Simulation summary

| compound | symmetry | theory | result |
|---|---|---|---|
| YIrGa | Pnma | r2SCAN meta-GGA | volume of the unit cell 227.3 Å³; number of formula units Z 4; volume per atom 18.94 Å³ |
| scheelite zirconium orthogermanate | - | PET-OMat-S (machine-learned potential) | volume of the unit cell 258.1 Å³; number of formula units Z 4 |
| Mg3CTe | Pm-3m, cubic | SevenNet-l3i5 (machine-learned potential) | volume of the unit cell (5 atoms) 90.89 Å³; volume per atom 18.18 Å³ |
| Ga3V3N8 | P-6, hexagonal | DFT (PBEsol) | volume of the unit cell 179.8 Å³; number of formula units Z 1 |
| CdZn2SSe2 | Cm | Stillinger-Weber (force field) | volume of the unit cell (12 atoms) 281.7 Å³ |
| Ni6O7 | P-1, triclinic | HSE06 hybrid DFT | volume of the unit cell 246.5 Å³; number of atoms in the cell 26 |
| Pt3Cd | Pm-3m, cubic | PET-MAD-S 1.6 (machine-learned potential) | volume of the unit cell 64.42 Å³; number of atoms in the cell 4; volume per atom 16.11 Å³ |
| Cs4BiNbCl12 | R-3m, rhombohedral | WC | volume of the unit cell (hexagonal axes, 54 atoms) 1603 Å³; volume per atom 29.68 Å³ |
| Sc2GeTe4 | P-1, triclinic | PET-OMAD-S (machine-learned potential) | volume of the unit cell 199.9 Å³; number of atoms in the cell 7; volume per atom 28.56 Å³ |
| A15 V3Pt | Pm-3n, cubic | r2SCAN meta-GGA | volume of the unit cell (Z = 2) 109.5 Å³ |
| In2Po5 | C2/m | r2SCAN+D3(BJ) | volume of the unit cell 523.2 Å³; number of formula units Z 2 |
| Zn3S2Se | Cm | DFT (PBE) | volume of the unit cell 521.6 Å³; number of atoms in the cell 24 |
| Ca5S4Se | C2/m | PET-OMat-S (machine-learned potential) | volume of the unit cell 479.9 Å³; number of atoms in the cell 20 |
| Cr2Ru | Fd-3m, cubic | GAM | volume of the unit cell (Z = 8) 294.1 Å³ |
| W2MnCr3 | Amm2, orthorhombic | HSEsol | volume of the unit cell (12 atoms) 149.0 Å³; volume per atom 12.42 Å³ |
| CuAs2Cl | P21/m, monoclinic | r2SCAN meta-GGA | volume of the unit cell (Z = 2) 181.2 Å³ |
| CuZn3Te4 | P-43m | HSE06 hybrid DFT | volume of the unit cell 223.9 Å³; number of formula units Z 1 |
| Li2Y3Al9 | Immm, orthorhombic | DFT (PBE) | volume of the unit cell 540.7 Å³; number of atoms in the cell 28; volume per atom 19.31 Å³ |
| Ba4Fe4O11 | Amm2 | r2SCAN meta-GGA | volume of the unit cell (38 atoms) 534.3 Å³ |
| pyrite-type osmium diselenide | - | DFT-LDA | volume of the unit cell (12 atoms) 205.8 Å³ |
| TiRhCu | I4mm, tetragonal | r2SCAN meta-GGA | volume of the unit cell (6 atoms) 82.50 Å³ |
| Ca4TeSBr2 | P2/m, monoclinic | PET-OMat-S (machine-learned potential) | volume of the unit cell 224.8 Å³; number of atoms in the cell 8 |
| WTaSe4 | Cmm2, orthorhombic | rev-vdW-DF2 | volume of the unit cell 257.5 Å³; number of atoms in the cell 12 |
| BeCu2GeS4 | I-42m, tetragonal | r2SCAN meta-GGA | volume of the unit cell 274.4 Å³; number of atoms in the cell 16 |
| Be2B | P4/nmm | r2SCAN meta-GGA | volume of the unit cell (6 atoms) 45.24 Å³ |
| beta-Ni3Sb | Fm-3m | r2SCAN meta-GGA | volume of the unit cell 201.8 Å³; number of atoms in the cell 16; volume per atom 12.61 Å³ |
| RbCN | Pmmn | r2SCAN meta-GGA | volume of the unit cell (6 atoms) 157.5 Å³ |
| Sc4Mg3Ru | P4/mmm, tetragonal | r2SCAN meta-GGA | volume of the unit cell (Z = 1) 174.2 Å³ |
| CdZn2HgSe3Te | Cc, monoclinic | Stillinger-Weber (force field) | volume of the unit cell 853.2 Å³; number of formula units Z 4; volume per atom 26.66 Å³ |
| TiVO4 | P212121 | r2SCAN meta-GGA | volume of the unit cell 251.2 Å³; number of atoms in the cell 24 |
| Li2MgZrSe4 | P2/m | DFT (PBEsol) | volume of the unit cell 160.0 Å³; number of atoms in the cell 8 |
| MnRh2O4 | Fd-3m, cubic | r2SCAN+U | volume of the unit cell (56 atoms) 643.4 Å³ |